DFT results

[HSE06 hybrid DFT] CsCuO [Cmcm]: unit-cell volume (Z = 4) = 324.1 Å³